Simulation summary

C<sub>4</sub>H<sub>10</sub>CdCl<sub>4</sub>F<sub>6</sub>N<sub>2</sub> (space group C2/c, #15)
functional: r²SCAN+rVV10
isochoric specific heat at 298 K: 0.746 J/(g K)

La2SF4 (space group R-3m)
functional: r²SCAN
isochoric specific heat at 298 K: 0.406 J/(g K)

BaPb<sub>2</sub>IF<sub>5</sub> (space group P4/nmm, #129)
functional: r²SCAN
isochoric specific heat at 298 K: 0.272 J/(g K)

antimony(III) sulfide (space group P-1, #2)
functional: r²SCAN+rVV10
isochoric specific heat at 298 K: 0.338 J/(g K)

CaAg<sub>2</sub>V<sub>4</sub>O<sub>12</sub> (space group P4/nbm, #125)
functional: r²SCAN
isochoric specific heat at 298 K: 0.547 J/(g K)

CsMn4Cl9 (space group I41/a)
functional: r²SCAN+U+rVV10
isochoric specific heat at 298 K: 0.493 J/(g K)

Ca<sub>2</sub>AlTiSi<sub>2</sub>O<sub>9</sub>F (space group P1, #1)
functional: r²SCAN
isochoric specific heat at 298 K: 0.729 J/(g K)

AgZn<sub>2</sub>GaS<sub>4</sub> (space group I-42m, #121)
functional: r²SCAN
isochoric specific heat at 298 K: 0.414 J/(g K)

ZnIn2Te2Se2 (space group P1)
functional: r²SCAN+rVV10
isochoric specific heat at 298 K: 0.238 J/(g K)

Berthollet's salt phase II
functional: r²SCAN
isochoric specific heat at 298 K: 0.760 J/(g K)

SiS2 (space group P21/c)
functional: r²SCAN+rVV10
isochoric specific heat at 298 K: 0.655 J/(g K)

sodium sulphite (space group P-3, #147)
functional: r²SCAN
isochoric specific heat at 298 K: 0.905 J/(g K)

Rb<sub>2</sub>Na<sub>4</sub>Co<sub>2</sub>O<sub>5</sub> (space group P4<sub>2</sub>/mnm, #136)
functional: r²SCAN+U
isochoric specific heat at 298 K: 0.617 J/(g K)

NiV2Te2O10 (space group P-1)
functional: r²SCAN+U
isochoric specific heat at 298 K: 0.482 J/(g K)

cadmium(II) selenide (space group P6<sub>3</sub>/m, #176)
functional: r²SCAN+rVV10
isochoric specific heat at 298 K: 0.252 J/(g K)

Nd<sub>3</sub>NiGaS<sub>7</sub> (space group P6<sub>3</sub>, #173)
functional: r²SCAN
isochoric specific heat at 298 K: 0.350 J/(g K)

BaS3 (space group P21212)
functional: r²SCAN+rVV10
isochoric specific heat at 298 K: 0.391 J/(g K)

Cu2CdGeSe2S2 (space group C2)
functional: r²SCAN
isochoric specific heat at 298 K: 0.348 J/(g K)

ZnNiMnF6 (space group P-31c)
functional: r²SCAN+U
isochoric specific heat at 298 K: 0.659 J/(g K)

CuZrF6 (space group P-1)
functional: r²SCAN
isochoric specific heat at 298 K: 0.631 J/(g K)

ThPtSn (space group F-43m, #216)
functional: r²SCAN
isochoric specific heat at 298 K: 0.134 J/(g K)

La<sub>2</sub>Ta<sub>2</sub>O<sub>7</sub>F<sub>2</sub> (space group C2/m, #12)
functional: r²SCAN
isochoric specific heat at 298 K: 0.330 J/(g K)

CaCu<sub>3</sub>O<sub>4</sub> (space group Cmmm, #65)
functional: r²SCAN
isochoric specific heat at 298 K: 0.554 J/(g K)

Sr<sub>4</sub>CaF<sub>10</sub> (space group I4/m, #87)
functional: r²SCAN
isochoric specific heat at 298 K: 0.580 J/(g K)

sodium hexafluoroferrate(III) (space group P2<sub>1</sub>/c, #14)
functional: r²SCAN+U
isochoric specific heat at 298 K: 0.907 J/(g K)